{"compound": "Zr2LiTe4", "space_group": "C2/m", "method": "r2SCAN+rVV10", "E_hull [meV per atom]": 0.0, "atomization energy per atom [eV per atom]": 4.49, "electronic density of states at the Fermi level N(EF) [per eV per atom]": 0.38, "band value of the electronic specific heat coefficient [mJ/(mol K²)]": 6.30, "ρ [g/cm^3]": 6.01, "SOC-corrected formation energy [eV per atom]": -1.107}
{"compound": "GaRuMo6", "space_group": "Pm-3", "method": "r2SCAN", "E_hull [meV per atom]": 80, "atomization energy per atom [eV per atom]": 5.39, "electronic density of states at the Fermi level N(EF) [per eV per atom]": 1.07, "band value of the electronic specific heat coefficient [mJ/(mol K²)]": 20.16, "ρ [g/cm^3]": 10.2}
{"compound": "Au2Ir2Sc5", "space_group": "Cmce", "method": "r2SCAN", "E_hull [meV per atom]": 68, "atomization energy per atom [eV per atom]": 5.44, "electronic density of states at the Fermi level N(EF) [per eV per atom]": 0.67, "band value of the electronic specific heat coefficient [mJ/(mol K²)]": 14.31, "ρ [g/cm^3]": 9.34, "SOC-corrected formation energy [eV per atom]": -0.873}
{"compound": "Rh4Cu3LaO12", "space_group": "Im-3", "method": "r2SCAN", "CV at 50 K [J/(mol K)]": 48, "CV at 100 K [J/(mol K)]": 150, "CV at 200 K [J/(mol K)]": 294, "CV at 298 K [J/(mol K)]": 376, "CV at 600 K [J/(mol K)]": 462, "CV at 1000 K [J/(mol K)]": 484}